K<sub>3</sub>Ce<sub>2</sub>NpN<sub>6</sub> (C2/m, No. 12) / r2SCAN / energy offset between the first and second valence bands: 0.22 eV
Cs<sub>3</sub>SbSe<sub>3</sub> (P2<sub>1</sub>3, No. 198) / r2SCAN+rVV10 / energy offset between the first and second valence bands: 0.00 eV
TlV<sub>3</sub>O<sub>6</sub>(SeO<sub>3</sub>)<sub>2</sub> (P6<sub>3</sub>, No. 173) / r2SCAN+rVV10 / energy offset between the first and second valence bands: 0.00 eV
Na2ZnSbH (P21/m) / r2SCAN / energy offset between the first and second valence bands: 0.00 eV